crystal & space group & functional & lowest optical vibration at Γ [cm⁻¹] & highest vibration at Γ, with the longitudinal shift [cm⁻¹] & polar coupling factor 1/ε∞ − 1/ε0 \\
\hline
ordered Cd$_{0.5}$Zn$_{0.5}$Te & I$\bar{4}$2d & r2SCAN+rVV10 & 40 & 197 & 0.0347 \\